crystal; symmetry; system; functional; remark; defect formation energy [eV]
Ca9Ge2S8; P2; neutral sulfur vacancy, S-rich regime; r2SCAN; -; 5.1
Sr2OsH6; Fm-3m; neutral osmium vacancy, 72-atom supercell, referenced to the pure elements; HSE06; doubtful: it includes the strain energy of another functional's geometry; 7.8
LiAcMo6Se6S2; P1; neutral Se vacancy, Se-rich; r2SCAN+rVV10; -; 3.1
Mo15Se19; R-3c; neutral Mo vacancy, site 36f at 0.01 0.16 0.71, Mo-rich; r2SCAN; -; 2.0
LiGa2Al3O8; P4332; neutral oxygen vacancy, O-rich regime; r2SCAN; -; 5.8
2H-NbTe2; P63/mmc; neutral interstitial tellurium, in the tellurium-rich limit, using a cell of 24 atoms; optB88-vdW; doubtful: it includes the strain energy of another functional's geometry; 3.1
Zr5Ir3; P63/mcm; neutral zirconium vacancy, 4d (1/3, 2/3, z) with z = 0, Zr-rich chemical potentials; r2SCAN; -; 1.4
TeO2; C2/c; neutral oxygen vacancy, O-rich regime; r2SCAN+rVV10; -; 3.0
CuInGaO4; P21/m; neutral copper vacancy, Cu-rich regime; r2SCAN; -; 2.2
CdHgTe2; Pm; neutral cadmium vacancy (site 1 of 3), 24-atom supercell, referenced to the pure elements; HSE06; doubtful: it includes the strain energy of another functional's geometry; 3.2
In3GaSe2S2; Cm; neutral S interstitial, 24-atom cell, from the pure elements; SevenNet-l3i5+D3(BJ) (machine-learned potential); -; 0.8
MoCrPt14; P4/mmm; neutral antisite chromium on the platinum sublattice (site 1 of 5), 32-atom supercell, referenced to the pure elements; PBEsol; -; -0.7
CaLaPTe; R3m; neutral antisite lanthanum on the calcium sublattice, 28-atom supercell, referenced to the pure elements; r2SCAN; doubtful; -0.4
Ca2B6O11; P21/c; neutral oxygen vacancy, lattice site 4e, (x, y, z) = (0.4, 0.12, 0.1), at the O-rich chemical potential; r2SCAN; -; 6.1
Ta4WC2N3; Cm; neutral antisite nitrogen on the carbon sublattice (site 2 of 2), 30-atom supercell, referenced to the pure elements; HSE06; doubtful: it includes the strain energy of another functional's geometry; -1.9
PrSbTe; P4/nmm; neutral praseodymium vacancy, Pr-rich regime; r2SCAN+rVV10; -; 6.5
Au6AgSn5; Pm; neutral tin vacancy (site 5 of 5), 24-atom supercell, referenced to the pure elements; r2SCAN; -; 1.3
SnGe; Cm; neutral antisite germanium on the tin sublattice (next to 3 Ge and 1 Sn), in the germanium-rich limit, using a cell of 36 atoms; HSE06; doubtful: it includes the strain energy of another functional's geometry; 0.2
double perovskite La2NiTiO6; -; neutral lanthanum vacancy, La-rich regime; r2SCAN+U; -; 11.8
Y5SbBi4; Immm; neutral bismuth vacancy (site 1 of 2), 30-atom supercell, referenced to the pure elements; HSE06; doubtful: it includes the strain energy of another functional's geometry; 3.2
Ti2V2GeSi; P4mm; neutral Ge vacancy, 24-atom cell, from the pure elements; r2SCAN; -; 4.0
GdScO3; Pnma; neutral gadolinium vacancy, Gd-rich regime; r2SCAN; -; 12.7
Ti2NbCo3; Imma; neutral antisite cobalt on the titanium sublattice (12-fold site), 24-atom supercell, referenced to the pure elements; r2SCAN+rVV10; -; 0.2
Sn4S5Te3; Pm; neutral antisite sulfur on the tellurium sublattice (site 2 of 3), 24-atom supercell, referenced to the pure elements; SG4; doubtful: it includes the strain energy of another functional's geometry; -0.6